Computed values

Task: estimate the r2SCAN meta-GGA result for Mn2Al5 in P63/mmc.
Answer: B0 103 GPa

Task: estimate the MACE-MPA-0 (machine-learned potential) result for Sb1 Ta1 Zn2 in I4̄m2.
Answer: B0 141 GPa

Q: What does r2SCAN meta-GGA give for B4 Sc1 W3 in Pmm2?
A: The B0 is 276 GPa.

Q: What does r2SCAN+D4 give for 3R-WS₂ in R3m?
A: The B0 is 57 GPa.
When WS2 (P63/mmc) is measured, the bulk modulus is 61 GPa.

Q: What does r2SCAN meta-GGA give for Ag6 La2 Y1 in P6/mmm?
A: The B0 is 62 GPa.

Task: estimate the HSE06 hybrid DFT result for Pt4 Ru1 Ta1 in F4̄3m.
Answer: B0 256 GPa

Task: estimate the r2SCAN meta-GGA result for Al4 Fe1 Zr1 in P4/mmm.
Answer: B0 116 GPa

Task: estimate the Stillinger-Weber (force field) result for Hg1 Se3 Te1 Zn3 in Imm2.
Answer: B0 65 GPa

Task: estimate the DFT (PBEsol) result for Ba3 Cr2 S6 in I4/mmm.
Answer: B0 57 GPa

Q: What does r2SCAN meta-GGA give for Ag2 Ga1 La1 in Amm2?
A: The B0 is 73 GPa.

Q: What does r2SCAN meta-GGA give for orthorhombic antiperovskite Ca₃AsN?
A: The B0 is 65 GPa.

Q: What does r2SCAN+rVV10 give for C₂₂H₂₀N₂O₃ in P1?
A: The B0 is 12 GPa.

Q: What does r2SCAN+U give for Co2 Hg1 O4 in Fd3̄m?
A: The B0 is 204 GPa.

Task: estimate the r2SCAN meta-GGA result for Cr1 Nb2 Pt9 in P4/mmm.
Answer: B0 249 GPa

Task: estimate the PET-MAD-S 1.6 (machine-learned potential) result for Ba2SrCaSeS3 in Pm.
Answer: B0 49 GPa

Task: estimate the DFT (PBEsol) result for Ba2O2Te in C2/m.
Answer: B0 47 GPa

Task: estimate the DFT (PBEsol) result for GeO2 in P1.
Answer: B0 31 GPa
In the lab, GeO2 (tetragonal, P42/mnm) shows a bulk modulus of 259 GPa.

Q: What does DFT (PBEsol) give for BeO2 in Pa-3?
A: The B0 is 214 GPa.

Task: estimate the r2SCAN meta-GGA result for In2 Mg1 Th1 in P4/mmm.
Answer: B0 66 GPa

Task: estimate the r2SCAN meta-GGA result for Al2 Ca1 S4 in Fddd.
Answer: B0 48 GPa

Q: What does r2SCAN+rVV10 give for CaZnO2 in Pnma?
A: The B0 is 121 GPa.

Q: What does r2SCAN+U give for Cr3WO6 in R-3?
A: The B0 is 165 GPa.

Task: estimate the PET-OMat-S (machine-learned potential) result for Cr1 Na3 O4 in I4̄2m.
Answer: B0 47 GPa

Q: What does r2SCAN meta-GGA give for Cr3 Mn1 Ti2 in R3̄m?
A: The B0 is 189 GPa.

Task: estimate the PET-OMat-S (machine-learned potential) result for Mn1 Pd4 Pt1 in C2/m (remark: not the ground state).
Answer: B0 119 GPa

Task: estimate the DFT (PBEsol) result for Co2 I1 La2 in P6̄m2.
Answer: B0 65 GPa

Task: estimate the r2SCAN meta-GGA result for YCuGa4 in Cmcm.
Answer: B0 86 GPa

Task: estimate the DFT (PBEsol) result for LaAg8Ga4 in I4/mcm.
Answer: B0 91 GPa

Task: estimate the DFT (PBEsol) result for LuScRuAu in P4/nmm.
Answer: B0 126 GPa

Q: What does r2SCAN meta-GGA give for In4 La1 Sc1 Y2 in R3̄m?
A: The B0 is 60 GPa.

Task: estimate the r2SCAN meta-GGA result for Ti2Ta2C3 in C2/m.
Answer: B0 235 GPa

Task: estimate the r2SCAN meta-GGA result for Mg3 O6 W1 in R3.
Answer: B0 162 GPa